Task: estimate the PBEsol result for beta-TaNO(1 1 0) (space group P2$_{1}$/c) (10.5 Å film).
Answer: specific surface energy 1.8 J m-2

Q: What does r2SCAN+rVV10 give for Ba$_{4}$Pt(0 0 1) (space group P2/m) (top layer Ba, then Ba and Pt)?
A: The specific surface energy is 0.3 J m-2.

Q: What does r2SCAN+rVV10 give for BaAu$_{2}$SbAs(1 0 0) (space group P2$_{1}$/m) (top layer Sb, then BaAuAs)?
A: The specific surface energy is 0.7 J m-2.

Q: What does r2SCAN give for TmNi2RuBe2 (131) (space group Cmmm) (no spin)?
A: The specific surface energy is 2.3 J m-2.